With HSE, we obtain for HfZr2Ru3 (space group P4/mmm, #123) (ε_[001] = -4.5%, uniaxial) (remark: without LO-TO splitting) a highest-frequency Γ mode without LO–TO splitting of 303 cm⁻¹.
Calculations on Ca4Pt (space group Pm-3m, #221) with SCAN+rVV10 yield a density of states within about 0.2 eV of the Fermi energy of 0.623 states/eV per atom.
Calculations on a vacant Ca site in calcium orthostannate (Ca2SnO4) (space group Imma, #74) (Wyck. 4e, frac. coords [0, 0.25, 0.61]) with HSE yield a trap level E_t − E_v (2+/+) of 0.98 eV, a trap depth E_c − E_t (2+/+) of 2.75 eV, a trap level E_t − E_v (−/2−) of 1.60 eV and a trap depth E_c − E_t (−/2−) of 2.14 eV.
With SevenNet-l3i5 (machine-learned potential), we obtain for HfAg (space group P4/nmm, #129) a Voigt–Reuss–Hill shear modulus of 33.25 GPa, a Hill-averaged Young's modulus of 90.91 GPa, an elastic tensor component C11 of 136.4 GPa, an elastic tensor component C12 of 98.45 GPa, an elastic tensor component C13 of 106.0 GPa and an elastic tensor component C33 of 131.3 GPa.
With r²SCAN, we obtain for titanium dissolved at low concentration in vanadium aluminum carbide MAX phase (remark: it replaces V) an enthalpy of dissolution per solute atom at saturation of 0.03 eV and a ΔV of 2.2 Å³ per solute atom.
Calculations on Co2GaAl (space group Fm-3m, #225) with r²SCAN yield a lattice vibrational free energy at 50 K of 44 meV per atom, a lattice vibrational free energy at 100 K of 43 meV per atom, a lattice vibrational free energy at 200 K of 32 meV per atom, a lattice vibrational free energy at 298 K of 11 meV per atom, a lattice vibrational free energy at 600 K of -93 meV per atom and a lattice vibrational free energy at 1000 K of -289 meV per atom.
With r²SCAN, we obtain for MnCoSb (space group Fm-3m, #225) a mean phonon frequency ⟨ω⟩ for Mn atoms of 177 cm⁻¹, a mean phonon frequency ⟨ω⟩ for Co atoms of 214 cm⁻¹ and a mean phonon frequency ⟨ω⟩ for Sb atoms of 141 cm⁻¹.
Calculations on AcCuZnP2 (space group P3m1, #156) with r²SCAN yield a r2SCAN-calculated gap in the absence of spin-orbit effects of 0.29 eV.
Calculations on Rb7Fe2O8 (space group P21/c, #14) with r2SCAN+U shifted to the HSE06 gap yield a calculated absorption onset relative to the band gap of 0.01 eV, an optical absorption edge at 10 μm⁻¹ (direct transitions only) of 1.63 eV, a linear absorption coefficient (direct transitions, 589 nm) of 0.80 per μm and an ideal solar conversion efficiency of a 0.5 micron thick PV cell without phonon-assisted absorption of 27.3 %.
Calculations on Cu2PdIn (space group F-43m, #216) with r²SCAN yield a bare plasma frequency ω_pl of 8.67 eV, an rms band velocity at the Fermi level of 11.6 ×10⁵ m/s and an interconnect figure of merit ρλ of 7.59 ×10⁻¹⁶ Ω m².
With N12, we obtain for UPTe (space group P4/nmm, #129) a ΔH_f of -0.74 eV/atom.
Calculations on Ga2GeS (space group I-42d, #122) with r²SCAN yield a D_calc of 4.59 g/cm³, an energy relative to the most stable decomposition products of 9 meV per atom and an energy of cohesion of 3.50 eV/atom.
With r²SCAN, we obtain for Pd4Cu3Ga2 (space group P-3m1, #164) a compression modulus of 171 GPa.
Calculations on a neutral Mo-on-Se antisite (site 4 of 4) in WMoSe4 (space group R3m) (24-atom cell) with r2SCAN+rVV10 yield a mean outward NN displacement Δr around the defect of -0.055 Å and a largest atomic shift in the host crystal of 0.067 Å.
With HSE, we obtain for Na2CuHgF6 (space group P21/c) a calculated direct band gap of 4.22 eV and a calculated electronic band gap E_g with SOC included of 4.14 eV.
Calculations on Nb6MoW3 (space group Amm2, #38) with PET-MAD-S 1.6 (machine-learned potential) yield a V/N of 17.3 Å³/atom.